Simulation summary

When Ba1 Be1 F1 O4 P1 (#9) is calculated with GW (G₀W₀@r2SCAN), the calculated least direct gap is 9.92 eV, the quasiparticle weight at valence top is 0.81, the quasiparticle weight at conduction bottom is 0.87, the calculated band gap with spin-orbit coupling is 9.68 eV and the calculated least direct gap with spin-orbit coupling is 9.92 eV.

We ran r2SCAN+rVV10 on La1 Sb3 Te6 (#11) and found that its volume is 34 Å³/atom.

We ran MACE-MPA-0 (machine-learned potential) on Li2 O4 Pb1 Sn1 (#187) and found that its volume is 15 Å³/atom.

We ran r2SCAN+rVV10 on Ag1 Br6 K2 Rb3 (#12) and found that its mean Bader charge (Rb) is 0.83 e, its mean Bader charge (K) is 0.83 e, its mean Bader charge (Ag) is 0.55 e and its mean Bader charge (Br) is -0.78 e.

We ran DFT (r2SCAN) on Au4 In1 Mg2 Zn1 (#166) (remark: metallic, and in good metals electrons carry most of the heat) and found that its bulk over shear modulus is 5.28, its longitudinal sound speed is 3.27 km/s, its transverse sound speed is 1.27 km/s, its mean sound speed is 1.44 km/s, its Debye temperature is 165 K and its minimum lattice thermal conductivity is 0.48 W/(m K).

When Na2 Ni1 O2 (#166) is calculated with DFT (PBEsol), the lowest optical phonon at the zone centre (negative if imaginary) is 117.3 cm⁻¹.

We ran DFT (r2SCAN) on BaIr3Ga2 (P6/mmm) and found that its states at Fermi level with spin-orbit coupling is 0.58 per eV per atom.

When Ag1 Ga7 Sr2 (#115) is calculated with DFT (r2SCAN), the mean Bader charge (Sr) is 1.38 e, the mean Bader charge (Ag) is -0.53 e and the mean Bader charge (Ga) is -0.32 e.